{"formula": "Ba3Fe2TcO9 (barium iron technetium oxide)", "sg": "P-3m1", "xc": "HSE06", "max abs(m) in Fe atomic spheres [μ_B]": 3.90, "max abs(m) in Tc atomic spheres [μ_B]": 0.52}
{"formula": "Bi2AlCrO6", "sg": "R3", "xc": "HSE06", "max abs(m) in Cr atomic spheres [μ_B]": 2.43}
{"formula": "NiPtGeO6", "sg": "P-31c", "xc": "HSE06", "max abs(m) in Ni atomic spheres [μ_B]": 1.80, "max abs(m) in Pt atomic spheres [μ_B]": 0.30, "max abs(m) in O atomic spheres [μ_B]": 0.29}
{"formula": "CeAl2PuO6 (cerium aluminum plutonium oxide)", "sg": "C2", "xc": "HSE06", "max abs(m) in Pu atomic spheres [μ_B]": 4.53, "max abs(m) in Ce atomic spheres [μ_B]": 0.96}
{"formula": "AgNi(SO4)2", "sg": "C2/m", "xc": "HSE06", "max abs(m) in Ni atomic spheres [μ_B]": 1.75, "max abs(m) in Ag atomic spheres [μ_B]": 0.54}
{"formula": "Ba3Ti3O8 (barium titanium oxide)", "sg": "P-1", "xc": "HSE06", "max abs(m) in Ti atomic spheres [μ_B]": 0.66}
{"formula": "BaCeMnN4 (barium cerium manganese nitride)", "sg": "P21/m", "xc": "HSE06", "max abs(m) in Mn atomic spheres [μ_B]": 0.79, "max abs(m) in Ce atomic spheres [μ_B]": 0.17}
{"formula": "LiMnF4 (lithium manganese fluoride)", "sg": "I41md", "xc": "HSE06", "max abs(m) in Mn atomic spheres [μ_B]": 3.29}
{"formula": "La2CeN3 (lanthanum cerium nitride)", "sg": "C2/c", "xc": "HSE06", "max abs(m) in Ce atomic spheres [μ_B]": 0.79}
{"formula": "PdRhO4 (palladium rhodium oxide)", "sg": "P21/c", "xc": "HSE06", "max abs(m) in Rh atomic spheres [μ_B]": 0.50, "max abs(m) in O atomic spheres [μ_B]": 0.15}